PtRh4RuNb2 (space group #139) was studied in r2SCAN, where its magnetic moment equals 0.00 μB per formula unit.

Within r2SCAN+U, lead nickelate (PbNiO3) (space group #148) is found to have a magnetic moment per formula unit of 0.00 μB.